Within r²SCAN, LaFeCoC2 (I-4m2) is found to have a mean imaginary dielectric constant ε₂ due to interband transitions at wavelengths of 800 to 2500 nm of 29.

Within r²SCAN, HfFePt2 (P4/mmm) is found to have a mean imaginary dielectric constant ε₂ due to interband transitions at wavelengths of 800 to 2500 nm of 20.

Within r²SCAN, Sr2Mg3In4Al (P-4m2) is found to have a mean imaginary dielectric constant ε₂ due to interband transitions at wavelengths of 800 to 2500 nm of 24.

Within r²SCAN, V2Zn (Fmmm) is found to have a mean imaginary dielectric constant ε₂ due to interband transitions at wavelengths of 800 to 2500 nm of 40.

Ba3Mg2Sn9 (Immm) was studied in r²SCAN, where its mean imaginary dielectric constant ε₂ due to interband transitions at wavelengths of 800 to 2500 nm equals 28.

VZn2In (P4/mmm) was studied in r²SCAN, where its mean imaginary dielectric constant ε₂ due to interband transitions at wavelengths of 800 to 2500 nm equals 26.

Hf4GaAsN2 (P-6m2) was studied in r²SCAN, where its mean imaginary dielectric constant ε₂ due to interband transitions at wavelengths of 800 to 2500 nm equals 35.

Within r²SCAN, Ca6Zn2N (Fm-3m) is found to have a mean imaginary dielectric constant ε₂ due to interband transitions at wavelengths of 800 to 2500 nm of 13.

Within r²SCAN, ScHf3 (Imm2) is found to have a mean imaginary dielectric constant ε₂ due to interband transitions at wavelengths of 800 to 2500 nm of 33.

Within r²SCAN, Sr2Zn2Si3 (Cmcm) is found to have a mean imaginary dielectric constant ε₂ due to interband transitions at wavelengths of 800 to 2500 nm of 17.

Sc3Ni2Si3 (Cmcm) was studied in r²SCAN, where its mean imaginary dielectric constant ε₂ due to interband transitions at wavelengths of 800 to 2500 nm equals 33.

Within r²SCAN, Sr2Ni2AsP (P-6m2) is found to have a mean imaginary dielectric constant ε₂ due to interband transitions at wavelengths of 800 to 2500 nm of 15.